La5Si2As2 (space group Cmce, orthorhombic)
functional: r2SCAN+rVV10
shear modulus: 29.0 GPa
Young's modulus: 76.0 GPa
Poisson ratio: 0.31
density: 6.00 g/cm³
hydrostatic bulk modulus: 66.3 GPa
universal anisotropy index: 0.89

CuScOSe (space group P4/nmm)
functional: DFT-r2SCAN
shear modulus: 36.6 GPa
Young's modulus: 97.8 GPa
Poisson ratio: 0.34
density: 5.73 g/cm³
hydrostatic bulk modulus: 99.2 GPa
universal anisotropy index: 2.2

nitrogen trifluoride (space group P63, hexagonal)
functional: r2SCAN+rVV10
shear modulus: 3.6 GPa
Young's modulus: 9.2 GPa

SnSb4As3 (space group R3m, rhombohedral)
functional: DFT-r2SCAN
shear modulus: 19 GPa
Young's modulus: 47 GPa

Cd2AgTlTe4 (space group Pmn21, orthorhombic)
functional: r2SCAN+rVV10
shear modulus: 12 GPa
Young's modulus: 33 GPa

Zn2GeTe4 (space group I-4, tetragonal)
functional: r2SCAN+rVV10
shear modulus: 23 GPa
Young's modulus: 57 GPa

NaGa4 (space group I4/mmm)
functional: DFT-r2SCAN
shear modulus: 26.1 GPa
Young's modulus: 67.1 GPa
Poisson ratio: 0.28
density: 5.12 g/cm³
hydrostatic bulk modulus: 50.8 GPa
universal anisotropy index: 0.60

Ca2YAgTe4 (space group P2/m)
functional: r2SCAN+rVV10
shear modulus: 24.0 GPa
Young's modulus: 61.8 GPa
Poisson ratio: 0.29
density: 5.39 g/cm³
hydrostatic bulk modulus: 48.2 GPa
universal anisotropy index: 0.47

Nb2Zr2Sr3O12 (space group R-3m, rhombohedral)
functional: DFT-r2SCAN
shear modulus: 97.9 GPa
Young's modulus: 249 GPa
Poisson ratio: 0.27
density: 5.13 g/cm³
hydrostatic bulk modulus: 180 GPa
universal anisotropy index: 0.53

InCu4Sb (space group F-43m, cubic)
functional: DFT-r2SCAN
shear modulus: 25.3 GPa
Young's modulus: 70.4 GPa
Poisson ratio: 0.39
density: 8.85 g/cm³
hydrostatic bulk modulus: 109 GPa
universal anisotropy index: 2.4

NiLa3GeS7 (space group P1, triclinic)
functional: DFT-r2SCAN
shear modulus: 28.7 GPa
Young's modulus: 74.9 GPa
Poisson ratio: 0.31
density: 4.67 g/cm³
hydrostatic bulk modulus: 64.0 GPa
universal anisotropy index: 0.18

AgLu2AsTe2 (space group R-3m, rhombohedral)
functional: r2SCAN+rVV10
shear modulus: 32.9 GPa
Young's modulus: 84.7 GPa